formula & symmetry & case & measured & functional & remark & energy of formation [eV per atom] \\
\hline
stannite Ag$_2$CdSnSe$_4$ & - & - & Ag2CdSnSe4 (orthorhombic, Cmc21): formation enthalpy = -300.8 kJ/mol (298 K, EMF) & MS1 & - & -0.32 \\
defect chalcopyrite mercury thiogallate & - & - & - & PBEsol & - & -0.57 \\
hexagonal CaCu$_3$B$_2$ & P6/mmm, hexagonal & - & - & MS-PBEl & - & 0.20 \\
tetragonal KHgBr & P4/nmm, tetragonal & - & - & r2SCAN+rVV10 & - & -1.19 \\
tetragonal VBO$_4$ & I-4, tetragonal & - & - & r2SCAN & - & -2.49 \\
LiPbMnO4 & Imma & - & - & r2SCAN+U & - & -1.65 \\
Hf5Bi4 & I4/m & - & - & LDA & doubtful: it includes the strain energy of another functional's geometry & -0.20 \\
Cd2SeS & P-4m2 & - & - & r2SCAN & - & -0.78 \\
Sc2AgZn3 & Fmmm & - & - & r2SCAN & - & -0.34 \\
rhombohedral Ti$_4$Ir$_3$ & R-3, rhombohedral & - & - & PBEsol & - & -0.78 \\
rhombohedral Sn$_{11}$WS$_{24}$ & R-3, rhombohedral & - & - & HSE06+D3 & - & -0.49 \\
rhombohedral Ag$_5$Pd & R32, rhombohedral & - & - & SevenNet-l3i5 (machine-learned potential) & - & -0.03 \\
rhombohedral ZrTl$_3$Cd$_3$ & R3m, rhombohedral & superlattice, 2/2 stacking & - & HSE06 & - & -0.02 \\
orthorhombic Sn$_3$SbTe$_2$ & Immm, orthorhombic & - & - & r2SCAN+rVV10 & - & -0.17 \\
monoclinic Ta$_2$W$_2$Se$_6$TeS & Cm, monoclinic & - & - & LDA & doubtful: it includes the strain energy of another functional's geometry & -0.68 \\
RbMgInAs2 & C2/m & - & - & r2SCAN+rVV10 & - & -0.63 \\
rhombohedral Rb$_3$Y$_3$HfSe$_8$ & R-3m, rhombohedral & - & - & r2SCAN+rVV10 & - & -1.94 \\
tetragonal Rb$_2$NbBr$_2$I$_4$ & I4/mmm, tetragonal & - & - & SevenNet-l3i5 (machine-learned potential) & - & -1.18 \\
In2Ga5As5Sb2 & R3m & - & - & r2SCAN & - & -0.34 \\
orthorhombic barium disilicate & - & - & formation enthalpy = -2553.1 kJ/mol (298 K) & r2SCAN & - & -3.17 \\
cubic Sc$_4$NiAl & F-43m, cubic & - & - & r2SCAN & - & -0.38 \\
tetragonal BaC2 & I4/mmm & - & formation enthalpy = -18 kcal/mol (298 K) & r2SCAN & - & -0.09 \\
tetragonal TaAsO$_5$ & P4/nmm, tetragonal & - & - & rMS-RPBEl & doubtful: it includes the strain energy of another functional's geometry & -1.81 \\
cubic HfVRu$_2$ & Fm-3m, cubic & - & - & r2SCAN & - & -0.50 \\
monoclinic BaPbV$_2$O$_7$ & Pc, monoclinic & - & - & r2SCAN+rVV10 & - & -2.65 \\
triclinic CdHgGe$_2$P$_3$As & P1, triclinic & - & - & BEEF-vdW & doubtful: it includes the strain energy of another functional's geometry & 0.03 \\
MnNbCo4 & Pmma & 2 + 2 superlattice & - & r2SCAN & - & -0.12 \\
rhombohedral BaCa$_2$Zn$_2$Si$_2$ & R-3m, rhombohedral & - & - & r2SCAN & - & -0.39 \\
cubic Na$_6$O(AsO$_4$)I & F-43m, cubic & - & - & r2SCAN & - & -1.70 \\
TlTaSBr4 & C2 & - & - & r2SCAN+rVV10 & - & -1.02 \\
RbMnF4·H2O & C2/c & - & - & r2SCAN+U & - & -2.34 \\
tolbachite (copper(II) chloride) & - & - & formation enthalpy = -220 kJ/mol (298 K) & r2SCAN & - & -0.75 \\